BiInS3 (space group P21/m), S on Bi's site | r²SCAN+rVV10 with HSE06 band edges | number of singly occupied orbitals in the +1 charge state 0.00 | number of singly occupied orbitals in the 0 charge state 1 | number of singly occupied orbitals in the -1 charge state 0.00
CoBiS (space group Pmn21) | SevenNet-l3i5 (machine-learned potential) | lowest optical phonon frequency at Γ (imaginary shown as negative) 59.98 cm⁻¹
Ba₂Sr₃In₂ (space group C2/m) | r2SCAN | modulus of rigidity (G) 7.2 GPa | Young modulus 18.7 GPa | Poisson's coefficient ν 0.30 | density 4.07 g/cm3 | inverse volume compressibility 13.2 GPa | universal anisotropy index (5G_V/GR + KV/KR − 6) 6.1
NiCo2Sn2 (space group P-6m2) | HSE06 (remark: not the ground state; doubtful: the run may have ended in a false, metastable or unconverged electronic or spin state; without LO-TO splitting) | highest optical phonon frequency at Γ 244 cm⁻¹
lithium niobite (LiNbO₂) (space group P6₃/mmc), hole transport | r²SCAN + SOC | S (600 K, doping 1e+18 cm⁻³) 559 uV/K | S (600 K, doping 1e+19 cm⁻³) 362 uV/K | S (600 K, doping 1e+20 cm⁻³) 177 uV/K | S (600 K, doping 1e+21 cm⁻³) 57 uV/K
calcite-type magnesium carbonate | r2SCAN | Fröhlich polaron constant α of conduction electrons 3.46 | electron-polaron binding energy Eb 283 meV | electron polaron effective mass 2.7 m0 | hole Fröhlich coupling constant 6.94 | effective LO phonon energy ħω_LO 78 meV
Ca₃AsCl₃ (space group Pm-3m), hole transport | HSE06 + SOC | S (300 K, doping 1e+18 cm⁻³) 462 uV/K | S (300 K, doping 1e+19 cm⁻³) 268 uV/K | S (300 K, doping 1e+20 cm⁻³) 105 uV/K | S (300 K, doping 1e+21 cm⁻³) 39 uV/K
CsAgCdCl₄ (space group P2₁/m) | r²SCAN+rVV10 | electron effective mass me* along the b direction 0.45 m0 | electron effective mass along a direction 17° from [101] 0.47 m0 | electron effective mass along a direction 5° from [10−1] 0.50 m0
PdAuAg (space group C2), (100) face, 9.2 Å slab | PET-MAD-S 1.6 (machine-learned potential) | surface formation energy 1.08 J/m^2
TaNi₁₅Zn₄ (space group P4/mmm) | r2SCAN | avg. Bader charge (Ta) 1.36 e | avg. Bader charge (Ni) -0.17 e | avg. Bader charge (Zn) 0.32 e
SrCaSn₂O₆ (space group Pmc2₁) | r2SCAN | K0 163 GPa
SnO2 (space group P321) | r2SCAN | E_form -1.81 eV atom⁻¹; vs observed: SnO2 (tetragonal, P42/mnm): formation enthalpy -577.63 kJ/mol (298 K)
Ca3Rh (space group Pnma) | r2SCAN | K0 32 GPa
skutterudite iridium triarsenide, carbon at the arsenic position | HSE06 | (0/−) charge transition level above the VBM 0.00 eV | (0/−) charge transition level below the CBM 0.75 eV
K17Fe5O16 (space group Cm), (010) surface, ending in K over K and O, from the bulk band edges | HSE06 | surface IP 2.50 eV
stannite Cu2HgSiTe4 (space group I-42m), La on Hg's site | r²SCAN+rVV10 with HSE06 band edges | (+/0) charge transition level above the VBM 0.84 eV | (+/0) charge transition level below the CBM 0.01 eV
C₈H₂Ni₂O₆ (space group R-3) | r²SCAN+rVV10 | nickel 3d occupation number per atom 8.2 | centroid of the occupied Ni 3d PDOS (E_VBM = 0) -2.40 eV | hydrogen 1s occupation number per atom 0.7 | centroid of the occupied H 1s PDOS (E_VBM = 0) -6.21 eV | carbon 2p occupation number per atom 2.3 | centroid of the occupied C 2p PDOS (E_VBM = 0) -5.66 eV
Ba2Pt8P (space group Amm2) | r2SCAN | K0 144 GPa
a-C-H (46 at.% H, balance C, 1.783 g/cm3) | r²SCAN+rVV10 (remark: a learned potential made the glass) | P 8.3 GPa
ordered Mg₀.₅Zn₀.₅Se (space group Pna2₁), magnesium vacancy | r²SCAN+rVV10 with HSE06 band edges | number of singly occupied orbitals in the -1 charge state 1 | number of singly occupied orbitals in the -2 charge state 0.00
B2 TiCo (space group Pm-3m), (100) surface, ending in half a plane of Co over Ti | r2SCAN | surface formation energy 2.85 J/m^2
CsAu₂F₃ (space group Immm) | HSE06 (remark: doubtful: it relaxed to a cell whose proportions differ from the given one's by over 8%) | computed lowest direct band-gap energy E_dir 2.508 eV
Ba₂HgB₂S₆ (space group C2/m) | r2SCAN | energy separation between the two highest valence bands 0.26 eV
SrCaSi (space group Pnma) | HSE06 | lattice thermal conductivity κa at 300 K (Boltzmann transport, HSE06 hybrid functional) 2.31 W/m·K | HSE06 phonon thermal conductivity in the b direction at 300 K from Boltzmann transport theory 2.49 W/m·K | lattice part of the thermal conductivity parallel to c at 300 K (Boltzmann transport theory, HSE06 hybrid DFT) 2.43 W/m·K | κ-weighted median phonon MFP (HSE06, BTE, 300 K) 29.3 nm | κL,avg (300 K, isotopically pure, BTE, HSE06) 2.43 W/m·K | Γ_4ph/Γ_total of heat-carrying phonons (HSE06, 300 K) 8.6 %
silicon phosphide (SiP) (space group R3m), two-dimensional structure, number of layers: 1 | PBEsol+D3(BJ) | surface electron affinity χ 4.51 eV
sodalite-type Li₄Be₃(PO₄)₃Cl | r2SCAN | Fröhlich polaron constant α of conduction electrons 2.03 | electron-polaron binding energy Eb 194 meV | electron polaron effective mass 0.84 m0 | hole Fröhlich coupling constant 8.30 | effective LO phonon energy ħω_LO 93 meV
yttrium arsenate (YAsO₄) (space group P4/nbm) | HSE06 | computed band-gap energy 5.52 eV
CuTeF₆ (space group P-1) | r²SCAN and HSE06 | clamped-ion dielectric permittivity ε(∞) 2.80 | vibrational part of the static dielectric constant 10.3 | RI 1.67 | double refraction 0.115 | reflectance R (hν < Eg) 0.063 | electronic part of the polarisability (αel) 10.3 Å³ per formula unit
K2ThI6 (space group P-31m) | r²SCAN+rVV10 | avg. Bader charge (K) 0.83 e | avg. Bader charge (Th) 2.26 e | avg. Bader charge (I) -0.65 e
WO(P2O7) (space group Pnma) | r²SCAN+rVV10 | average Bader volume per W atom 8.9 Å^3 | average Bader volume per P atom 2.8 Å^3 | average Bader volume per O atom 15.2 Å^3
Al₂SiTe (space group I-42d), magnesium at the aluminum position, at the chemical potential limit most favorable to the defect | r²SCAN+rVV10 with HSE06 band edges (remark: further charges may be stable) | defect formation energy ΔHD,q (q = 0, EF = EV) 1.84 eV | defect formation energy ΔHD,q (q = -1, EF = EV) 2.36 eV
Zr2TaIn (space group P4/mmm) | r2SCAN | real part of the relative permittivity at 633 nm 6.1 | Im(ε) at 633 nm 19